[r2SCAN shifted to the HSE06 gap] RhSb2 (P21/c): computed E_onset − Eg = 0.53 eV, direct-transition absorption onset at α = 10 × 10⁴ cm⁻¹ = 0.95 eV, 589 nm absorption coefficient due to k-conserving transitions = 43 per μm, photovoltaic efficiency limit of a 0.5 μm film from direct optical transitions = 0.2 %